HgReTi₂ [Fm3̄m, cubic] | r²SCAN+rVV10 | unit-cell volume: 260.8 Å³ | number of atoms in the cell: 16 | volume per atom: 16.30 Å³
Cs3RbAu2As2 [Pm] | PBEsol+D3(BJ) | unit-cell volume: 247.2 Å³ | number of formula units Z: 1
Al₂AsIn₂P₅ [I4̄m2, tetragonal] | DFT (PBEsol) | unit-cell volume: 448.4 Å³ | number of formula units Z: 2
CuMoP2S6 [C2] | rev-vdW-DF2 | unit-cell volume: 388.5 Å³ | number of atoms in the cell: 20
nickel trialuminide [C2/m, monoclinic] | EAM (force field) | unit-cell volume (Z = 2): 122.8 Å³
PtInF6 [C2/m] | r²SCAN+D3(BJ) | unit-cell volume (16 atoms): 223.5 Å³
Ba₂GdInSe₅ [Cmc2₁, orthorhombic] | HSE06 hybrid DFT | unit-cell volume: 1102 Å³ | number of atoms in the cell: 36
MgCu5S5Se [P3m1] | MACE-MPA-0 (machine-learned potential) | unit-cell volume: 231.8 Å³ | number of atoms in the cell: 12 | volume per atom: 19.32 Å³
CaCuMnSe₄Zn [P3m1, trigonal] | r2SCAN meta-GGA | unit-cell volume: 1872 Å³ | number of formula units Z: 10
Zn2(O2)F4 [C2/m] | r²SCAN+rVV10 | unit-cell volume (Z = 2): 203.2 Å³
TiYAl2O6 [P-3m1] | SevenNet-l3i5 (machine-learned potential) | unit-cell volume: 110.4 Å³ | number of atoms in the cell: 10 | volume per atom: 11.04 Å³
D022 titanium trialuminide | DFT (PBEsol) | unit-cell volume (Z = 2): 124.6 Å³ | volume per atom: 15.57 Å³
Pt₄Th₃Zn₄ [Immm, orthorhombic] | r²SCAN+rVV10 | unit-cell volume (22 atoms): 432.3 Å³
indium monoxide [P4₁2₁2, tetragonal] | DFT-LDA | unit-cell volume: 341.6 Å³ | number of atoms in the cell: 16
Ir₂La₃Mg₃Pd [P6̄2m, hexagonal] | r2SCAN meta-GGA | unit-cell volume: 205.9 Å³ | number of formula units Z: 1
Cl₂I₂MoO [P1, triclinic] | vdW-DF-C09 | unit-cell volume: 150.5 Å³ | number of atoms in the cell: 6
Zr5ScC3 [Cm] | r2SCAN meta-GGA | unit-cell volume: 312.8 Å³ | number of atoms in the cell: 18 | volume per atom: 17.38 Å³
Bi₇Ge₈ScTe₂₀ [P3m1, trigonal] | r²SCAN+D4 | unit-cell volume (36 atoms): 1127 Å³
Mn₅O₁₂Ti [Cmmm, orthorhombic] | HSE06 hybrid DFT | unit-cell volume (Z = 2): 334.4 Å³ | volume per atom: 9.290 Å³
O₄TiW [Cmmm, orthorhombic] | DFT (PBE) | unit-cell volume (Z = 2): 133.1 Å³ | volume per atom: 11.09 Å³
C₃Ge₂Sn₂ [R3m, rhombohedral] | r2SCAN meta-GGA | unit-cell volume (hexagonal axes): 697.5 Å³ | number of atoms in the cell: 42
BaCa(SeO4)2 [R-3] | r2SCAN meta-GGA | unit-cell volume (hexagonal axes): 541.4 Å³ | number of formula units Z: 3 | volume per atom: 15.04 Å³
InSc₂Se₄ [C2/m, monoclinic] | r²SCAN+rVV10 | unit-cell volume (28 atoms): 704.5 Å³
Ag₂Pt [P2/m, monoclinic] | DFT (PBEsol) | unit-cell volume (Z = 4): 191.6 Å³